At the r2SCAN+U level, Co₂IrO₄ (No. 58) shows a magnetization of 0.00 T and an energy of the lowest non-ferromagnetic order relative to the ferromagnetic state of -26 meV per magnetic atom.

According to r2SCAN, WPt₁₂In₃ (No. 123) has a magnetization of 0.007 T and an electron spin polarisation at ε_F of 9 %.

At the r2SCAN level, URuGa (No. 189) shows a magnetization of 0.43 T and an electron spin polarisation at ε_F of 5 %.

According to r2SCAN, Ti₃AlO (No. 221) has a magnetization of 0.24 T and an electron spin polarisation at ε_F of 31 %.

According to r2SCAN, τ-boride Ni₂₁Sn₂B₆ has a magnetization of 0.059 T and an electron spin polarisation at ε_F of -15 %.

At the r2SCAN level, MgZr₃Ir₄ (No. 166) shows a magnetization of 0.097 T and an electron spin polarisation at ε_F of -15 %.

At the r2SCAN+rVV10 level, Fr₂NaAmBr₆ (No. 225) shows a magnetization of 0.19 T.

At the r2SCAN level, Y₁₂Co₆Sb (No. 204) shows a magnetization of 0.028 T and an electron spin polarisation at ε_F of 62 %.

At the r2SCAN+U level, Ag2CuF4 (Cmmm) shows a magnetization of 0.13 T.

At the r2SCAN level, Y6Pd2N (P21/c) shows a magnetization of 0.043 T and an electron spin polarisation at ε_F of -5 %.

At the r2SCAN+U+rVV10 level, NiF₃ (No. 10) shows a magnetization of 0.44 T.

According to r2SCAN+U, Ga₄VO₈ (No. 12) has a magnetization of 0.081 T.

At the r2SCAN+U+rVV10 level, NiFe₂I₆Br₂ (No. 147) shows a magnetization of 0.23 T.

According to r2SCAN, KPuTiO₅ (No. 15) has a magnetization of 0.27 T.

According to r2SCAN, Ba₄Sr₄Ca₅ (No. 87) has a magnetization of 0.007 T and an electron spin polarisation at ε_F of 11 %.

According to r2SCAN, Ca₅ZnGa₂ (No. 140) has a magnetization of 0.041 T and an electron spin polarisation at ε_F of -6 %.

At the r2SCAN+rVV10 level, NaLiNbCl6 (P-31c) shows a magnetization of 0.056 T.

According to r2SCAN, Mn₂Ni₅Si (No. 55) has a magnetization of 1.30 T and an electron spin polarisation at ε_F of 16 %.

According to r2SCAN, La₄YMg (No. 123) has a magnetization of 0.013 T and an electron spin polarisation at ε_F of 19 %.

According to r2SCAN+rVV10, Ba₄PdTeI₂ (No. 10) has a magnetization of 0.055 T and an electron spin polarisation at ε_F of 43 %.

At the r2SCAN level, V₃RhIr₂ (No. 123) shows a magnetization of 0.26 T and an electron spin polarisation at ε_F of -1 %.

At the r2SCAN level, Ag₃CrO₆ (No. 36) shows a magnetization of 0.085 T and an electron spin polarisation at ε_F of -73 %.

At the r2SCAN level, Th₂Fe₁₇H₃ (No. 166) shows a magnetization of 1.78 T and an electron spin polarisation at ε_F of -41 %.

At the r2SCAN level, Mn₃Ir (No. 63) shows a magnetization of 0.81 T and an electron spin polarisation at ε_F of -39 %.

According to r2SCAN, NiPd₁₄Te (No. 38) has a magnetization of 0.19 T and an electron spin polarisation at ε_F of -47 %.

At the r2SCAN level, TaFe₉Al₂ (No. 123) shows a magnetization of 1.54 T and an electron spin polarisation at ε_F of -30 %.

At the r2SCAN level, Mg₂ZnRuO₆ (No. 146) shows a magnetization of 0.22 T and an electron spin polarisation at ε_F of 100 %.

According to r2SCAN, Ti2MnNiRh2Al2 (P-4m2) has a magnetization of 0.028 T and an electron spin polarisation at ε_F of -4 %.

At the r2SCAN level, CsNpF₆ (No. 148) shows a magnetization of 0.15 T.

According to r2SCAN, Ti₃FeCo₄ (No. 123) has a magnetization of 0.84 T and an electron spin polarisation at ε_F of 56 %.

At the r2SCAN level, Cs₂IrTe₃O₁₂ (No. 12) shows a magnetization of 0.044 T.

At the r2SCAN level, Fe₅Co (No. 10) shows a magnetization of 2.53 T and an electron spin polarisation at ε_F of -55 %.